Simulation summary

Compound; Symmetry; expt.; Theory; Remark; ΔH_f [eV per atom]
rhombohedral HfTa2VC3; R3m, rhombohedral; -; HSE06; -; -0.7
C6H17Cl3GeO2P2; P-1; -; r2SCAN+rVV10; -; -0.5
hexagonal LiHf4InC2; P-6m2, hexagonal; -; HSE06; doubtful: it includes the strain energy of another functional's geometry; -0.6
monoclinic HgGaTeSeI; Cm, monoclinic; -; r2SCAN+rVV10; -; -0.4
triclinic Cr8O21; P-1, triclinic; formation enthalpy -4743.6 kJ/mol (298 K); r2SCAN; -; -1.8
trigonal Ba2Bi2Te5; P-3m1, trigonal; -; vdW-DF-cx; -; -0.9
monoclinic NaCa2InCl8; P2/m, monoclinic; -; r2SCAN+rVV10; -; -2.2
tetragonal PtZnGe; P4/nmm, tetragonal; -; r2SCAN; -; -0.3
tetragonal Ba2AuTlO4; P4/mmm, tetragonal; -; LDA; doubtful: it includes the strain energy of another functional's geometry; -1.7
tetragonal Ti2CrCoPt2Al2; P-4m2, tetragonal; -; r2SCAN; -; -0.8
triclinic RbSnS3; P-1, triclinic; -; r2SCAN+rVV10; -; -0.8
cubic Ti2NbIn; Fm-3m, cubic; -; LDA; -; -0.2
monoclinic Na2PaNpO6; P2_1/c, monoclinic; -; r2SCAN; -; -3.1
monoclinic Rb2Hg3Cl8; C2/m, monoclinic; -; r2SCAN+rVV10; -; -1.3
rhombohedral Ga5P2As3; R3m, rhombohedral; -; PET-MAD-S 1.6 (machine-learned potential); -; -0.5
monoclinic Ga4B4As6BiSb; Pm, monoclinic; -; LDA; doubtful: it includes the strain energy of another functional's geometry; 0.1